- Ti₂SnPtS₈ [P3m1, no. 156]: r2SCAN+rVV10 average volume per atom 20.3 A^3/atom